First-principles data

We ran PBEsol on a Cr atom occupying a Co lattice site (CrCo) in monoclinic FeCo2InN (P2/m, no. 10) (1 out of 12) and found that its average DOS within approximately ±0.4 eV of the Fermi level is 0.997 states/eV per atom, its spin polarization P close to the Fermi level is -25.32 %, its total magnetic moment per cell is 15.66 μ_B and its max. atomic spin moment ms is 1.557 μ_B.
When CaNiSi2 (Cmcm) is calculated with r2SCAN, the average DOS within approximately ±0.4 eV of the Fermi level is 0.310 states/eV per atom.
We ran r2SCAN+D3(BJ)-ATM on a neutral vacant Ga site (VGa) (3-fold site) in monoclinic Zr2Cu2Ga3 (P2_1/m, no. 11) (28-atom supercell) and found that its average DOS within approximately ±0.4 eV of the Fermi level is 0.453 states/eV per atom.
We ran r2SCAN on a Zn atom occupying a Ga lattice site (ZnGa) (12-fold site) in orthorhombic La3Ga3Al8 (Immm, no. 71) (1 out of 9) and found that its average DOS within approximately ±0.4 eV of the Fermi level is 0.312 states/eV per atom.
We ran TM on orthorhombic Zr3SiO (Cmcm, no. 63) and found that its average DOS within approximately ±0.4 eV of the Fermi level is 0.432 states/eV per atom.
When a neutral Cl interstitial (Cl_i) in rhombohedral ScHCl (R-3m, no. 166) (24-atom supercell) is calculated with vdW-DF3-opt2, the average DOS within approximately ±0.4 eV of the Fermi level is 0.335 states/eV per atom.
When rhombohedral Y6NbSe12 (R-3, no. 148) is calculated with HSE06, the average DOS within approximately ±0.4 eV of the Fermi level is 0.426 states/eV per atom.
We ran optPBE-vdW on monoclinic Ru2Co3Ni (Pm, no. 6) (pressure: 4.5 GPa) and found that its average DOS within approximately ±0.4 eV of the Fermi level is 1.318 states/eV per atom, its spin polarization P close to the Fermi level is -12.85 % and its max. atomic spin moment ms is 1.624 μ_B.
We ran PBEsol on tetragonal Ag3Cu2F7 (I4/mmm, no. 139) (pressure: 16 GPa) and found that its average DOS within approximately ±0.4 eV of the Fermi level is 0.279 states/eV per atom.
When a neutral Ge vacancy (next to 3 Co, 2 Ge and 6 Pd) in PdCoGe (P-62m) (27-atom cell) is calculated with HSE06 (remark: not the ground state), the average DOS within approximately ±0.4 eV of the Fermi level is 0.239 states/eV per atom, the spin polarization P close to the Fermi level is -21.78 % and the max. atomic spin moment ms is 2.013 μ_B.
When a Te atom occupying a P lattice site (TeP) (site 1 of 2) in rhombohedral B7N5P2 (R3m, no. 160) (25% Te-doped) is calculated with r2SCAN, the average DOS within approximately ±0.4 eV of the Fermi level is 0.074 states/eV per atom.
We ran LDA on orthorhombic Co2HfSi2 (Fmmm, no. 69) and found that its average DOS within approximately ±0.4 eV of the Fermi level is 0.577 states/eV per atom.
When monoclinic HfTaPt10 (C2/m, no. 12) ((001) plane strained biaxially by -3%) is calculated with r2SCAN, the average DOS within approximately ±0.4 eV of the Fermi level is 0.677 states/eV per atom and the average in-plane stress (tensile positive) is -10.31 GPa.
When orthorhombic Y3Si4 (Cmcm, no. 63) is calculated with PBEsol, the average DOS within approximately ±0.4 eV of the Fermi level is 0.385 states/eV per atom.
When a neutral vacant Cu site (VCu) in tetragonal Cu2SiSe4 (I-42m, no. 121) (35-atom supercell) is calculated with HSE06, the average DOS within approximately ±0.4 eV of the Fermi level is 0.624 states/eV per atom.
We ran HSE06 on rhombohedral PuB2C (R-3m, no. 166) and found that its average DOS within approximately ±0.4 eV of the Fermi level is 0.282 states/eV per atom, its spin polarization P close to the Fermi level is 42.02 % and its max. atomic spin moment ms is 4.479 μ_B.
When orthorhombic Pb4N2Se (Cmcm, no. 63) is calculated with LDA, the average DOS within approximately ±0.4 eV of the Fermi level is 0.170 states/eV per atom.
When a Pt atom occupying a Cu lattice site (PtCu) (site 2 of 3) in orthorhombic Sr4Cu3Ga (Pmm2, no. 25) (1 out of 12) is calculated with r2SCAN, the average DOS within approximately ±0.4 eV of the Fermi level is 0.636 states/eV per atom.
We ran vdW-DF-C09 on Hf3Ni4Ge2Si2 (Immm) and found that its average DOS within approximately ±0.4 eV of the Fermi level is 0.371 states/eV per atom.
When cubic ZrTi3N (Pm-3m, no. 221) is calculated with r2SCAN, the average DOS within approximately ±0.4 eV of the Fermi level is 0.922 states/eV per atom.
We ran HSE06 on a Hf atom occupying a Zr lattice site (HfZr) in hexagonal Zr3Ti3Sn2Si (P-62m, no. 189) (1 out of 9) and found that its average DOS within approximately ±0.4 eV of the Fermi level is 0.329 states/eV per atom.
When a neutral vacant Rh site (VRh) (next to 7 Al and 1 Ti) in orthorhombic TiRh6Al5 (Cmmm, no. 65) (36-atom supercell) is calculated with HSE06, the average DOS within approximately ±0.4 eV of the Fermi level is 0.234 states/eV per atom.
We ran r2SCAN on C substituting for B in HfB12 (Fm-3m) (8.33% C) and found that its average DOS within approximately ±0.4 eV of the Fermi level is 0.111 states/eV per atom.
We ran r2SCAN on orthorhombic Co6Fe3Al2In (Immm, no. 71) (uniaxial strain ∥ [100]: -0.75%) and found that its average DOS within approximately ±0.4 eV of the Fermi level is 0.483 states/eV per atom, its spin polarization P close to the Fermi level is -23.85 %, its max. atomic spin moment ms is 2.993 μ_B, its E_strain is 0.515 meV per atom and its uniaxial tensile stress (negative in compression) is -2.018 GPa.
We ran HSEsol on monoclinic WTiMo2Se8 (Cm, no. 8) and found that its average DOS within approximately ±0.4 eV of the Fermi level is 0.216 states/eV per atom.
When Cd substituting for Cu in Pd5AuCu2 (I4/mmm) (25% Cd) is calculated with r2SCAN, the average DOS within approximately ±0.4 eV of the Fermi level is 0.764 states/eV per atom.
We ran r2SCAN on a neutral vacant Ta site (VTa) in trigonal TaMo2 (P-3m1, no. 164) (36-atom supercell) and found that its average DOS within approximately ±0.4 eV of the Fermi level is 0.605 states/eV per atom.
We ran PBEsol on a neutral vacant Si site (VSi) in trigonal Zr6MnSi2 (P31m, no. 157) (27-atom supercell) and found that its average DOS within approximately ±0.4 eV of the Fermi level is 1.058 states/eV per atom.
We ran MS-PBEl on tetragonal Ca7Bi3O2 (I4/mmm, no. 139) and found that its average DOS within approximately ±0.4 eV of the Fermi level is 0.366 states/eV per atom.
We ran r2SCAN on a P atom occupying an As lattice site (PAs) in trigonal Sc3AsS2 (P-3m1, no. 164) (1 out of 4) and found that its average DOS within approximately ±0.4 eV of the Fermi level is 0.437 states/eV per atom.
When orthorhombic Co2ZnPb (Immm, no. 71) is calculated with vdW-DF, the average DOS within approximately ±0.4 eV of the Fermi level is 0.833 states/eV per atom, the spin polarization P close to the Fermi level is -2.94 % and the max. atomic spin moment ms is 0.388 μ_B.
We ran MS0 on neutral antisite Y on the Au sublattice (YAu) (8-fold site) in tetragonal Y5RhAu4 (P4/mmm, no. 123) (40-atom supercell) and found that its average DOS within approximately ±0.4 eV of the Fermi level is 0.656 states/eV per atom.